Crystal, Space group, Theory, Density [g/cm³], Energy above competing phases [meV/atom], Cohesive energy [eV/atom]
KAgPdI6, P-31c, r²SCAN+rVV10, 5.29, 113, 2.34